r2SCAN predicts that Co2 Mg1 Zr2 [P4/mbm, tetragonal] has an avg. spin splitting (VBM − 1 eV to VBM) of 0.054 eV, an average spin splitting within 1 eV above the conduction band minimum of 0.054 eV, a maximum current spin polarization of 17 % and an energy of the most stable non-altermagnetic spin configuration with respect to the most stable altermagnetic one of 18 meV per magnetic atom.